With HSE06 with spin-orbit coupling, we obtain for trigonal Hg3O (space group P3_121, no. 152) a HSE06+SOC band gap of 0.62 eV, a valence-band-edge spin splitting calculated with HSE06 of 21 meV, a CBM spin splitting (HSE06) of 0.000 meV, a linear spin-splitting coefficient at the conduction band minimum (HSE06) of 0.09 eV Å, a proportion of Rashba-type spin texture at the CB edge calculated with HSE06 of 0.00 % and a single-axis share of the spin texture at the conduction band minimum in HSE06 of 88 %.